Simulation summary

DFT-HSE06 run on Cu2GeTe4 (space group I-42m) finished: calculated band gap = 0.00 eV
DFT-r2SCAN run on Fe3IrPd12 (space group P4/mmm) finished: site moments (Ir) = 1.04 μB
r²SCAN+rVV10 run on RuO2(110)–ML MoS2 interface finished: unrelaxed work of separation = 0.440 J/m², spacing = 2.345 Å, work function of the contact = 5.511 eV, change of vacuum level on adding the sheet = -0.124 eV
r²SCAN with spin–orbit coupling run on O6Sc3Y (space group Ia-3), conduction electrons finished: Seebeck coefficient at 600 K (doping 1e+18 per cm³) = -593 μV/K, Seebeck coefficient at 600 K (doping 1e+19 per cm³) = -396 μV/K, Seebeck coefficient at 600 K (doping 1e+20 per cm³) = -206 μV/K, Seebeck coefficient at 600 K (doping 1e+21 per cm³) = -64 μV/K